DFT results

DFT (LDA) run on wurtzite GaN (space group P63mc) finished: unit cell volume = 44.66 Å³, number of atoms in the cell = 4
MACE-MPA-0 (machine-learned potential) run on Zr4CrC2N3 (space group I4mm) (remark: not the ground state) finished: unit cell volume = 236.7 Å³, number of atoms in the cell = 20
hybrid DFT (HSE06) run on rock-salt lead monotelluride (space group Fm3̄m) finished: unit cell volume = 276.4 Å³, number of atoms in the cell = 8, volume per atom = 34.55 Å³
HSE12s run on orthorhombic Ag2 Nb1 Ta3 W2 (space group Pmm2) finished: unit cell volume (8 atoms) = 138.7 Å³, volume per atom = 17.34 Å³
DFT (r2SCAN) run on Rb2HoYO4 (space group P-3m1) finished: unit cell volume (Z = 1) = 135.3 Å³
DFT (r2SCAN) run on ScZr4N4 (space group C2/m) finished: unit cell volume (18 atoms) = 239.6 Å³, volume per atom = 13.31 Å³
DFT (r2SCAN) run on cubic tantalum(IV) carbide finished: unit cell volume = 89.17 Å³, number of formula units Z = 4, volume per atom = 11.15 Å³
DFT (r2SCAN) run on orthorhombic Ga1 Gd1 (space group Cmcm) finished: unit cell volume = 195.2 Å³, number of formula units Z = 4
DFT-PBEsol run on rhombohedral As1 Ga4 In1 Sb4 (space group R3m) finished: unit cell volume (hexagonal axes) = 855.8 Å³, number of formula units Z = 3
DFT (r2SCAN) run on bcc elemental lead finished: unit cell volume = 61.69 Å³, number of atoms in the cell = 2
DFT (r2SCAN) run on Ni5GeAs (space group P4/mmm) finished: unit cell volume (7 atoms) = 83.44 Å³, volume per atom = 11.92 Å³
SG4 run on tetragonal Se1 Sr2 Te1 (space group P4/mmm) finished: unit cell volume = 132.5 Å³, number of formula units Z = 1, volume per atom = 33.13 Å³
DFT (r2SCAN) run on CuAu-ordered copper indium ditelluride (space group P4̄m2) finished: unit cell volume (Z = 1) = 121.4 Å³
DFT (LDA) run on PdSe (space group P42/mbc) finished: unit cell volume = 913.0 Å³, number of atoms in the cell = 48
DFT-PBE run on hexagonal Ba2 Mg1 S3 (space group P6̄) finished: unit cell volume = 224.8 Å³, number of formula units Z = 1
MACE-MPA-0+D3(BJ) (machine-learned potential) run on dolomite-type SrMgC₂O₆ finished: unit cell volume (hexagonal axes, Z = 3) = 348.0 Å³
r2SCAN+rVV10 run on rhombohedral lithium selenoindate (space group R3̄m) finished: unit cell volume (hexagonal axes) = 256.1 Å³, number of atoms in the cell = 12
SevenNet-l3i5 (machine-learned potential) run on Fe6AlInC2 (space group Fm-3m) finished: unit cell volume = 441.7 Å³, number of formula units Z = 4, volume per atom = 11.04 Å³
DFT (r2SCAN) run on CaCN2 (space group P21/c) finished: unit cell volume (16 atoms) = 225.0 Å³, volume per atom = 14.06 Å³
DFT (r2SCAN) run on rhombohedral Co2 Fe7 Sc3 (space group R3̄m) finished: unit cell volume (hexagonal axes, Z = 3) = 508.0 Å³, volume per atom = 14.11 Å³
DFT-PBEsol run on orthorhombic In1 Mg1 Ni4 Tm2 (space group Pmm2) finished: unit cell volume = 134.3 Å³, number of formula units Z = 1, volume per atom = 16.79 Å³
r2SCAN+rVV10 run on triclinic C₁₆H₁₄N₂NiO₅ (space group P1̄) finished: unit cell volume (76 atoms) = 700.0 Å³
DFT-PBEsol run on tetragonal Ba2 Hf1 Se4 (space group I4/mmm) finished: unit cell volume = 421.9 Å³, number of atoms in the cell = 14
DFT (r2SCAN) run on orthorhombic Al2 Ga1 P3 (space group C222₁) finished: unit cell volume = 491.2 Å³, number of atoms in the cell = 24